TaRhCoPt (Pmmm, #47) by r²SCAN => density of states N(E) averaged over approximately EF ± 0.2 eV 0.296 states/eV per atom, mean Fermi velocity ⟨vF⟩ 3.859 10⁵ m/s, electron spin polarization in an energy window around EF -65.09 %, highest spin moment of any atom 1.219 Bohr magnetons
TiMoP2 (P-3m1) by GGA-PBEsol => density of states N(E) averaged over approximately EF ± 0.2 eV 0.454 states/eV per atom, mean Fermi velocity ⟨vF⟩ 3.183 10⁵ m/s, free-carrier plasma energy averaged over all directions 3.339 eV, unscreened plasma energy in the basal plane 3.486 eV, free-carrier plasma energy in the c direction 3.022 eV, direction-averaged ρλ 17.39 10⁻¹⁶ Ω m²